DFT results

| Crystal | Space group | Functional | Remark | Energy of formation [eV per atom] |
|---|---|---|---|---|
| Cs3Ga3Sb2AsH3 | R3 | HSE06 | - | -0.40 |
| K<sub>2</sub>Tl(CO<sub>3</sub>)<sub>2</sub> | C2/m | r²SCAN | - | -1.56 |
| ZrTi3Te12 | Cm | r²SCAN | doubtful: it includes the strain energy of another functional's geometry | -0.62 |
| Cu<sub>6</sub>V<sub>2</sub>SeS<sub>7</sub> | R3m | r2SCAN+rVV10 | - | -0.68 |
| Sc<sub>3</sub>Os<sub>3</sub>Ge<sub>2</sub>Si | P-62m | MACE-MPA-0 (machine-learned potential) | - | -0.76 |
| Mg2RhAl2In | C2/m | BEEF-vdW | - | -0.27 |
| ZrGeO<sub>3</sub> | R-3 | HSE06+D3 | - | -2.42 |
| Mn<sub>3</sub>SiO<sub>8</sub> | Immm | r2SCAN+U | - | -2.11 |
| Co4RhAl5 | P4/mmm | MACE-MPA-0 (machine-learned potential) | - | -0.70 |
| CaIn2As2 | R-3m | r2SCAN+rVV10 | - | -0.77 |
| Sc<sub>11</sub>Cu<sub>4</sub>Al<sub>9</sub> | Cmmm | r²SCAN | - | -0.46 |
| Au<sub>2</sub>GaGe<sub>2</sub> | Cmc2<sub>1</sub> | r²SCAN | - | 0.02 |
| MgGaPd<sub>2</sub> | Fm-3m | rSCAN | - | -0.72 |
| Mn<sub>2</sub>Co<sub>2</sub>GeSi | Pmc2<sub>1</sub> | r²SCAN | - | -0.34 |
| MgRh<sub>2</sub>ZnGa<sub>2</sub> | P-3m1 | PET-MAD-S 1.6 (machine-learned potential) | - | -0.55 |
| Ga<sub>7</sub>As<sub>6</sub>Sb | I-4m2 | r²SCAN | - | -0.41 |